KCuZrCl6 (P-31c) by r²SCAN+rVV10 -> mean K Bader volume 21.6 Å^3, mean Cu Bader volume 12.1 Å^3, mean Zr Bader volume 11.8 Å^3, mean Cl Bader volume 32.0 Å^3
ordered CdTe0.75Se0.25 (P-43m), vanadium on the Cd site by r²SCAN+rVV10 with HSE06 band edges -> zero-phonon line for hole capture in charge state 0 0.80 eV, dFC (hole capture, initial charge state 0) 0.27 eV, average vibrational quantum for hole capture by a center of charge 0 17 meV, Huang–Rhys factor (lower bound) for hole capture in the 0 charge state 15.7, ΔEb (classical, nonradiative hole capture, q = 0) 0.27 eV, luminescence peak if a centre of charge 0 captures a hole radiatively 0.53 eV
tetragonal BaNb4O6 (001)/tetragonal CdSiAs2 (101) by r²SCAN+rVV10 (remark: this method failed a lab check: work of separation) -> work of separation W_sep 0.60 J/m²
ZnNiF5 (P2_1/c) by r²SCAN+U -> elastic modulus c44 29.7 GPa, elastic modulus c55 34.8 GPa, elastic modulus c66 76.5 GPa, elastic modulus c15 1.6 GPa, elastic modulus c25 3.7 GPa, elastic modulus c35 -11.2 GPa
C8H12O2 (P2_1) by r²SCAN+rVV10 -> elastic shear modulus 6.1 GPa, elastic modulus 15.7 GPa, Poisson's ratio 0.30, theoretical density 1.32 g cm⁻³, bulk modulus (K) 12.1 GPa, universal elastic anisotropy index 4.5
NbV2Ir3 (P4/mmm) by r2SCAN -> D(EF) with spin-orbit interaction 0.78 per eV per atom, SOC-corrected cohesive energy 6.37 eV per atom
GaSbO3 (R-3) by r²SCAN+rVV10 -> calculated lowest direct bandgap 3.62 eV, calculated band gap including spin-orbit coupling 3.28 eV
AgCu2AsS4 (Pmn2_1) by MACE-MPA-0 (machine-learned potential) -> lowest optical phonon frequency at Γ (imaginary shown as negative) 32.83 cm^-1
Zr3NiAl3Ge2 (P-62m) by r2SCAN -> mean Bader charge on zirconium atoms 1.37 e, mean Bader charge on nickel atoms -3.06 e, mean Bader charge on aluminum atoms 1.15 e, mean Bader charge on germanium atoms -2.25 e
Li3CdSbO5 (P-1) by DD-r²SCANH with spin-orbit coupling -> calculated band gap 4.99 eV
Ca6ZrO8 (Fm-3m) by r2SCAN -> frequency of the most intense IR-active phonon 288 cm^-1, absolute infrared intensity of the most intense band 6745 km/mol, total IR intensity 10952 km/mol, highest polar LO phonon frequency 597 cm^-1
SrMo6Se8 (R-3) by r2SCAN -> mean Sr Bader volume 19.4 Å^3, mean Mo Bader volume 14.3 Å^3, mean Se Bader volume 27.7 Å^3